Simulation summary

r2SCAN meta-GGA predicts that half-Heusler MgCuSb (space group No. 216) has a surface energy of the lowest termination of the easiest face of 0.73 J/m².